## Ga2SnSb in I-42d
r2SCAN+rVV10 results
total DOS at the Fermi energy calculated with SOC: 0.48 per eV per atom

## GaPO4 in R-3
r2SCAN results
E above hull: 41 meV atom⁻¹
atomisation energy per atom: 5.20 eV/atom
mass per unit volume: 1.94 g/cm³
experimental value: GaPO4 (α-quartz homeotype, P3121): density 3.57 g/cm³ (single crystal, 298 K)